Q: What does r2SCAN+rVV10 give for the (11-2) C3H6N7NaO2 surface (C2/c) (a half layer of Na2H6 termination above CH2NO2, from the bulk band edges)?
A: The surface ionization potential (IP) is 6.56 eV.

Q: What does LAK give for the (11-20) SrAuP surface (P63/mmc) (4.3 Å thick)?
A: The surface ionization potential (IP) is 3.65 eV.

Q: What does DFT-HSE06 give for the (21-34) La6MoO12 surface (R-3) (2 O termination above La6MoO8, from the bulk band edges)?
A: The surface ionization potential (IP) is 5.71 eV.

Q: What does HISS give for the (001) BaTeS3 surface (Pnma) (22.0 Å thick)?
A: The surface ionization potential (IP) is 5.65 eV.

Task: estimate the DFT-r2SCAN result for the (203) ditantalum pentoxide surface (Pmma) (2 O termination above TaO2, from the bulk band edges).
Answer: surface ionization potential (IP) 6.49 eV

Task: estimate the DFT-HSE06 result for the (100) ordered Cd0.25Zn0.75Se surface (Amm2) (CdZnSe2 termination above Zn2Se2, from the bulk band edges).
Answer: surface ionization potential (IP) 6.11 eV

Task: estimate the DFT-HSE06 result for the (100) surface of B-type AlP3O9 (P21/c) (ending in 2 O over Al, from the bulk band edges).
Answer: surface ionization potential (IP) 9.21 eV

Task: estimate the SCAN result for the (10-10) caesium hydride surface (P63/mmc) (18.6 Å thick).
Answer: surface ionization potential (IP) 2.30 eV

Task: estimate the DFT-r2SCAN result for the (0001) SrIr2P2 surface (P3221) (Ir termination above P, from the bulk band edges).
Answer: surface ionization potential (IP) 4.23 eV

Q: What does r2SCAN+rVV10 give for the (103) Sr3Se2S surface (Immm) (Sr3Se2S termination above Sr3Se2S, from the bulk band edges)?
A: The surface ionization potential (IP) is 4.78 eV.

Task: estimate the r2SCAN+rVV10 result for the (001) surface of Ag2CdSiSe3S (Cm) (ending in half a plane of Ag over Se, from the bulk band edges).
Answer: surface ionization potential (IP) 5.18 eV

Task: estimate the DFT-r2SCAN result for the (100) ordered Ga0.875Al0.125As surface (F-43m) (a half layer of Ga termination above 4 As, from the bulk band edges).
Answer: surface ionization potential (IP) 4.87 eV

Task: estimate the r2SCAN+rVV10 result for the (001) C12H12Cl4Cu2N6 surface (C2/c) (H termination above CH, H (out of CuH), C (out of C2H), C, Cl, N, C (out of CCl), CH (out of C2H), Cu (out of CuH), C and NH2Cl, from the bulk band edges).
Answer: surface ionization potential (IP) 5.16 eV

Q: What does r2SCAN+rVV10 give for the (110) AgNb2PS10 surface (C2/c) (S termination above AgS3, P, Ag and S, from the bulk band edges)?
A: The surface ionization potential (IP) is 5.54 eV.

Task: estimate the DFT-HSE06 result for the (100) SrCu(OH)4·H2O surface (P2/c) (H termination above H and O, from the bulk band edges).
Answer: surface ionization potential (IP) 6.03 eV

Task: estimate the PBEsol+D3(BJ) result for the (101) rutile tin(IV) oxide surface (P42/mnm) (8.0 Å thick).
Answer: surface ionization potential (IP) 6.99 eV
Experiment gives SnO2 (P42/mnm) a surface ionisation energy of 8.6 eV.

Task: estimate the r2SCAN+rVV10 result for the (001) SiB6As surface (P-1).
Answer: surface ionization potential (IP) 5.75 eV

Task: estimate the DFT-HSE06 result for the (10-1) surface of CaBi2O4 (C2/c) (ending in O over O and Ca2Bi2, from the bulk band edges).
Answer: surface ionization potential (IP) 5.63 eV

Task: estimate the DFT-HSE06 result for the (010) CaBiVO5 surface (Pbca) (Bi termination above O, from the bulk band edges).
Answer: surface ionization potential (IP) 6.39 eV

Task: estimate the DFT-HSE06 result for the (100) surface of Ba2V3O9 (P21) (ending in O (out of 3 O) over 2 O (out of 3 O) and V, from the bulk band edges).
Answer: surface ionization potential (IP) 8.03 eV

Q: What does DFT-HSE06 give for the (100) BaSrMnWO6 surface (F-43m) (O termination above BaSr, from the bulk band edges)?
A: The surface ionization potential (IP) is 3.85 eV.

Q: What does r2SCAN+D3(BJ) give for the (010) Ba2HfOS3 surface (Immm) (12.4 Å thick)?
A: The surface ionization potential (IP) is 4.33 eV.

Q: What does r2SCAN+rVV10 give for the (01-12) CaHgO2 surface (R-3m)?
A: The surface ionization potential (IP) is 5.44 eV.

Q: What does DFT-r2SCAN give for the (001) orthorhombic perovskite barium plutonate surface (2 O termination above O, from the bulk band edges)?
A: The surface ionization potential (IP) is 3.76 eV.

Q: What does DFT-HSE06 give for the (011) ZnScInS4 surface (Imma) (a half layer of In termination above Zn, from the bulk band edges)?
A: The surface ionization potential (IP) is 5.80 eV.

Task: estimate the r2SCAN+U result for the (10-14) surface of NiSn(BO3)2 (R-3).
Answer: surface ionization potential (IP) 7.04 eV

Task: estimate the DFT-r2SCAN result for the (010) rubidium hydroxide surface (Cmc21) (H termination above O, from the bulk band edges).
Answer: surface ionization potential (IP) 3.89 eV

Q: What does HISS give for a neutral S-on-Br antisite in a sheet of ZrS2Br2 (30-atom cell) (remark: doubtful)?
A: The ionization potential (IP) is 7.12 eV.

Task: estimate the DFT-HSE06 result for the (100) surface of Pb2Sn2S3Te (P-1) (13.8 Å film) (remark: doubtful: the cells may differ in a second way, such as a distortion that only some of them made, so their differences needn't come from the stated change).
Answer: surface ionization potential (IP) 5.29 eV

Task: estimate the DFT-r2SCAN result for the (010) Mg2InPN4 surface (Pmn21) (Mg2N2 termination above PN, from the bulk band edges).
Answer: surface ionization potential (IP) 4.66 eV

Q: What does r2SCAN+rVV10 give for the (110) surface of β-Li3PO4 (Pmn21)?
A: The surface ionization potential (IP) is 6.14 eV.

Q: What does DFT-r2SCAN give for the (100) KP3O8 surface (Pnma)?
A: The surface ionization potential (IP) is 5.95 eV.